Simulation summary

According to BEEF-vdW, Co4PtCu (Pmm2) has a net magnetization of 1.19 μ_B/atom.

According to r2SCAN, RbUIrO₆ (Imma) has a net magnetization of 0.00 μ_B/atom.

At the r2SCAN level, SrCa₃Ni (Pnma) shows a net magnetization of 0.00 μ_B/atom.

At the HSE06 level, TbTiO₃Br (C2/m) (remark: 4f moments left out) shows a net magnetization of 0.00 μ_B/atom.